First-principles data

DFT-r2SCAN run on LaFe₃Ga₂ (No. 191) finished: average Bader volume per La atom = 21.3 Å^3, average Bader volume per Fe atom = 14.7 Å^3, average Bader volume per Ga atom = 16.9 Å^3